{"formula": "ScZrRh₆ intermetallic", "sg": "P4/mmm", "xc": "r2SCAN", "volume of the conventional unit cell [Å³]": 119.9, "number of formula units Z": 1}
{"formula": "barium lanthanum bismuth chloride BaLaBiCl₈", "sg": "C2", "xc": "PET-OMat-S (machine-learned potential)", "unit cell volume [Å³]": 599.6, "number of atoms in the cell": 22}
{"formula": "rubidium neodymium bismuth selenide Rb₃Nd₂BiSe₆", "sg": "C2/m", "xc": "r2SCAN+rVV10", "cell volume [Å³]": 768.5, "number of formula units Z": 2}
{"formula": "Hg2Mg3S4Se", "sg": "R3m", "xc": "r2SCAN", "unit cell volume (hexagonal axes, 30 atoms) [Å³]": 740.5}
{"formula": "tetragonal NbYO₄", "xc": "HSE06", "volume of the conventional unit cell [Å³]": 295.5, "number of formula units Z": 4}
{"formula": "α-V₂Pb₃O₈", "xc": "r2SCAN", "cell volume (26 atoms) [Å³]": 397.8}
{"formula": "vanadium gallium antimonide V₆GaSb", "sg": "Pm-3", "xc": "r2SCAN+SOC", "unit-cell volume (Z = 1) [Å³]": 113.4}
{"formula": "MoSiC₂", "sg": "P3m1", "xc": "PET-MAD-S 1.6 (machine-learned potential)", "conventional cell volume [Å³]": 91.91, "number of formula units Z": 2}
{"formula": "manganese iron nickel antimonide MnFe₂Ni₄Sb₄", "sg": "P-42m", "xc": "r2SCAN", "volume of the conventional unit cell [Å³]": 195.7, "number of atoms in the cell": 11, "volume per atom [Å³]": 17.79}
{"formula": "niobium vanadium boride NbVB₃", "sg": "Cmcm", "xc": "r2SCAN", "unit cell volume (20 atoms) [Å³]": 183.4, "volume per atom [Å³]": 9.170}
{"formula": "YRh₄In₄ intermetallic", "sg": "R-3m", "xc": "r2SCAN", "cell volume (hexagonal axes, 27 atoms) [Å³]": 506.0}
{"formula": "GaAl₂Sb₂As", "sg": "I4mm", "xc": "PET-OMAD-S (machine-learned potential)", "unit cell volume (12 atoms) [Å³]": 258.4}
{"formula": "magnesium molybdenum selenide MgMo₂Se₄", "sg": "Fd-3m", "xc": "HSE06", "remark": "not the ground state", "unit cell volume [Å³]": 1331, "number of atoms in the cell": 56, "volume per atom [Å³]": 23.76}
{"formula": "Cu3MoN4", "sg": "Pmn21", "xc": "PET-OMat-S (machine-learned potential)", "conventional cell volume (16 atoms) [Å³]": 185.6}
{"formula": "Cs2NaFeCl6", "sg": "R3m", "xc": "r2SCAN+U+rVV10", "unit cell volume (hexagonal axes, 60 atoms) [Å³]": 1663}
{"formula": "Mo₃Pt₅ intermetallic", "sg": "Pmm2", "xc": "HSE06", "volume of the conventional unit cell [Å³]": 121.4, "number of formula units Z": 1, "volume per atom [Å³]": 15.18}
{"formula": "strontium lanthanum silicide SrLaSi₄", "sg": "I-4m2", "xc": "PBEsol", "cell volume (12 atoms) [Å³]": 259.1}
{"formula": "BaHgAsF", "sg": "P4/nmm", "xc": "PET-MAD-S 1.6 (machine-learned potential)", "unit-cell volume [Å³]": 189.0, "number of atoms in the cell": 8, "volume per atom [Å³]": 23.63}
{"formula": "Hf₃S₅Te", "sg": "P3m1", "xc": "r2SCAN+rVV10", "cell volume V (9 atoms) [Å³]": 212.2}
{"formula": "Ga4BSb5", "sg": "Imm2", "xc": "PET-OMAD-S (machine-learned potential)", "unit cell volume (Z = 2) [Å³]": 519.8}
{"formula": "KSbSe2", "sg": "P-1", "xc": "AM05", "unit-cell volume [Å³]": 536.3, "number of atoms in the cell": 16}
{"formula": "alpha-MnS", "sg": "Fm-3m", "xc": "PBE", "remark": "not the ground state", "conventional cell volume (8 atoms) [Å³]": 133.2}
{"formula": "Au₃SbO₄", "sg": "P-43n", "xc": "PBEsol", "cell volume V (16 atoms) [Å³]": 237.6, "volume per atom [Å³]": 14.85}
{"formula": "CaY2O2", "sg": "I4/mmm", "xc": "r2SCAN+rVV10", "volume of the conventional unit cell [Å³]": 260.5, "number of formula units Z": 2}
{"formula": "CaIrNi", "sg": "Imma", "xc": "HISS", "cell volume (12 atoms) [Å³]": 196.2}
{"formula": "strontium bismuth zirconium oxide SrBi₂ZrO₆", "sg": "R-3", "xc": "SCAN+rVV10", "cell volume V (hexagonal axes) [Å³]": 483.1, "number of atoms in the cell": 30, "volume per atom [Å³]": 16.10}
{"formula": "barium nickel germanide BaNiGe₂", "sg": "P2₁/m", "xc": "PBEsol", "cell volume [Å³]": 167.9, "number of formula units Z": 2, "volume per atom [Å³]": 20.98}
{"formula": "Nb₃WC₂N₂", "sg": "Pm", "xc": "PBEsol", "cell volume (Z = 1) [Å³]": 85.72, "volume per atom [Å³]": 10.72}
{"formula": "BaPtCuZn", "sg": "R3m", "xc": "TM", "volume of the unit cell (hexagonal axes) [Å³]": 269.4, "number of formula units Z": 3}
{"formula": "Cd₄TeSe₃", "sg": "P-43m", "xc": "PET-MAD-S 1.6+D3(BJ) (machine-learned potential)", "unit cell volume [Å³]": 239.0, "number of formula units Z": 1}
{"formula": "Mn₅Fe intermetallic", "sg": "P-62m", "xc": "MACE-MPA-0 (machine-learned potential)", "volume of the unit cell [Å³]": 64.64, "number of atoms in the cell": 6}
{"formula": "Hf₆V₇Ni intermetallic", "sg": "P6₃/mmc", "xc": "PBE", "volume of the unit cell (Z = 2) [Å³]": 485.2}